Simulation summary

Ti4CuAg in P4/mmm, No. 123 by MACE-MPA-0 (machine-learned potential) -> min. optical phonon freq. at Γ (imag. as negative) 79.14 cm⁻¹
ZrTa3Si4Te4 in I4mm by HSE06+D3(BJ) -> min. optical phonon freq. at Γ (imag. as negative) 78.37 cm⁻¹
octafluoronaphthalene (C10F8) by r2SCAN+D3(BJ) -> min. optical phonon freq. at Γ (imag. as negative) 24.26 cm⁻¹
Sc2GeSe in R-3m, No. 166, shear strain of +2.25% between the [0001] and [1-100] directions by r2SCAN -> min. optical phonon freq. at Γ (imag. as negative) 139.8 cm⁻¹
Al3P2As in Pmm2, No. 25 by GFN1-xTB (tight binding) -> min. optical phonon freq. at Γ (imag. as negative) 63.32 cm⁻¹
K2YO6I in Fm-3m, No. 225 by HSE06 -> min. optical phonon freq. at Γ (imag. as negative) 112.7 cm⁻¹
lanthanum vanadate (LaVO4) in I41/a, No. 88, pressurized to 1.5 GPa by r2SCAN+D3(BJ)-ATM -> min. optical phonon freq. at Γ (imag. as negative) 106.3 cm⁻¹, orientationally averaged electronic relative permittivity εr,∞ 4.529, direction-averaged n(0) 2.128, birefringence (ne − no) -0.061
ordered Mg0.2Cd0.4Zn0.4Se in Imm2, No. 44 by r2SCAN -> min. optical phonon freq. at Γ (imag. as negative) 37.01 cm⁻¹, orientation-averaged phonon thermal conductivity at 300 K 5.810 W/m-K, isotropic average of the lattice thermal conductivity tensor at 300 K in the absence of isotopic disorder 5.968 W/m-K
ScIn3Se6 in R3 by PBEsol -> min. optical phonon freq. at Γ (imag. as negative) 51.15 cm⁻¹
K2SnNbO6 in Fm-3m, No. 225 by PBEsol -> min. optical phonon freq. at Γ (imag. as negative) 149.0 cm⁻¹
CaMgZn2Al in I-4m2, No. 119, +1.5% isotropic strain within the (001) plane by r2SCAN -> min. optical phonon freq. at Γ (imag. as negative) 102.2 cm⁻¹
MgRhZn in Amm2, No. 38 by PET-OMAD-S (machine-learned potential) -> min. optical phonon freq. at Γ (imag. as negative) 71.91 cm⁻¹